First-principles data

With r²SCAN, we obtain for Sc<sub>2</sub>CrRh<sub>5</sub>B<sub>2</sub> in P4/mbm, No. 127 a d(log moment)/d(log volume) of 0.92 and a bulk modulus B of 198 GPa.
With r²SCAN+U, we obtain for BaV<sub>13</sub>O<sub>18</sub> in P-1, No. 2 a d(log moment)/d(log volume) of 0.34 and a bulk modulus B of 158 GPa.
Calculations on Zr2Mn4P3 in P-62m with r²SCAN yield a d(log moment)/d(log volume) of 1.72 and a bulk modulus B of 150 GPa.
Calculations on LaTiGe in P4/nmm, No. 129 with r²SCAN yield a d(log moment)/d(log volume) of 0.28 and a bulk modulus B of 63.3 GPa.
Calculations on Sc2MgCoC in P4/mmm with r²SCAN yield a d(log moment)/d(log volume) of 2.63 and a bulk modulus B of 103 GPa.
Calculations on NbFeIr<sub>2</sub> in P4/mmm, No. 123 with r²SCAN yield a d(log moment)/d(log volume) of 1.18 and a bulk modulus B of 263 GPa.
Calculations on FeIrO4 in P2/c with r²SCAN+U yield a d(log moment)/d(log volume) of 0.46 and a bulk modulus B of 200 GPa.
With r²SCAN, we obtain for Ti<sub>3</sub>Si in P4<sub>2</sub>/n, No. 86 a d(log moment)/d(log volume) of 3.08 and a bulk modulus B of 132 GPa.
Calculations on TiTa<sub>3</sub>Se<sub>6</sub> in P6<sub>3</sub>22, No. 182 with r²SCAN yield a d(log moment)/d(log volume) of 1.65 and a bulk modulus B of 83.7 GPa.
With r²SCAN, we obtain for Sc<sub>5</sub>ZrIn<sub>4</sub> in P4/mmm, No. 123 a d(log moment)/d(log volume) of 0.56 and a bulk modulus B of 72.8 GPa.
With r²SCAN, we obtain for AuRu(PO4)2 in P-1 a d(log moment)/d(log volume) of -0.03 and a bulk modulus B of 49.8 GPa.
With r²SCAN, we obtain for MnP<sub>2</sub> in Pnnm, No. 58 a d(log moment)/d(log volume) of 3.97 and a bulk modulus B of 103 GPa.
Calculations on TiCoPtAl in F-43m, No. 216 with r²SCAN yield a d(log moment)/d(log volume) of 0.17 and a bulk modulus B of 189 GPa.
Calculations on YSc2 in C2/m with r²SCAN yield a d(log moment)/d(log volume) of 0.60 and a bulk modulus B of 48.6 GPa.
With r²SCAN, we obtain for SrCoN in P42/mmc a d(log moment)/d(log volume) of 0.68 and a bulk modulus B of 96.6 GPa.
With r²SCAN, we obtain for Sc5Bi3N in P63/mcm a d(log moment)/d(log volume) of -1.47 and a bulk modulus B of 70.1 GPa.